First-principles data

crystal; symmetry; case; experiment; method; remark; computed band gap [eV]
orthorhombic ordered SrTe₀.₂₅Se₀.₇₅; Imma; -; -; DD-r2SCANH; -; 3.4
trigonal GaAlSi₂Se₂; P3̄m1; -; -; HSE06; -; 1.5
trigonal Pb₅Sb₂S₈; P3̄m1; -; -; r2SCAN+rVV10; -; 0.6
RuPd2NiSi4; Pm; +0.5% uniaxial strain along [010]; -; r2SCAN+rVV10; -; 0.0
triclinic C₉H₁₆B₉NO; P1̄; -; -; r2SCAN+rVV10; -; 3.1
ZrCoRuIn; F-43m; -; -; HSE06; -; 0.0
orthorhombic Sr₂Ir₂O₇; Imma; -; -; HSE06; -; 0.0
Ba3Al2Ge2; C2/m; -; -; r2SCAN; -; 0.0
trigonal ordered CrS₁.₅Se₀.₅; P3m1; +0.5% biaxial strain in the (0001) plane; -; PBEsol+DMFT; -; 0.0
C12H6F6N2O; C2/c; -; -; HSE06; -; 4.6
trigonal BaSn₂Te₃; P3̄m1; -; -; HSE06; -; 1.1
orthorhombic BaPtAl₂; Cmcm; -; -; HSE06; -; 0.0
Pt2Te3; R-3m; -; -; HSE06; -; 0.0
Ba2MgTe2Cl2; I4/mmm; -; -; GW (G0W0@HSE06); -; 3.0
Ba2SnTe2S2; P21/m; -; -; r2SCAN+rVV10; -; 1.0
rhombohedral PbMgIn₂Br₆; R3; -; -; HSE06; -; 3.5
monoclinic Tl₃Tm₂ScTe₆; C2/m; -; -; HSE06; 4f levels left out; 0.8
hexagonal Mn₃SnO₈; P6₃mc; -; -; HSE06; -; 3.4
monoclinic C₄H₄N₂S₂; P2₁/c; -; -; HSE06; -; 3.3
Ag₀.₅Cu₀.₅GaSe₂; I4̄2d; random substitutional alloy; -; HSE06; -; 1.3
InGa3Sb4; I-42m; -; Ga0.75In0.25Sb (alloy, F-43m): band gap 0.5 eV (polycrystal, 300 K, electrical and optical); HSE06; -; 0.5
tetragonal AgGaGeTe₄; I4̄; -; -; r2SCAN+rVV10; -; 0.7
trigonal In₃Al₂BP₆; P3m1; at 6 GPa; -; PBEsol; -; 0.0
monoclinic Cs₄Rb₃AgF₈; C2/m; -; -; HSE06; -; 5.1
rhombohedral Sn₃Se₄; R3̄m; -; -; HSE06; -; 0.0
rhombohedral ZnAl₂Se₄; R3̄m; -; ZnAl2Se4 (I-4): band gap 3.5 eV (single crystal, 298 K); r2SCAN+D3(BJ); -; 1.5
monoclinic KCoRuCl₆; C2; -; -; HSE06; -; 2.1
trigonal YScCSe; P3̄m1; -; -; HSE06; -; 0.3
C21H19P; P1; -; -; r2SCAN+rVV10; -; 2.9
tetragonal Ti₂Fe₂IrPtAl₂; P4̄m2; -; -; r2SCAN; -; 0.0
monoclinic Pb₂VO₂(SeO₃)₂Cl; P2₁; -; Pb2VO2(SeO3)2Cl (monoclinic): band gap 2.41 eV; rVV10; -; 1.4
Cu4PdS4; I-42m; -; -; HSE06; -; 0.0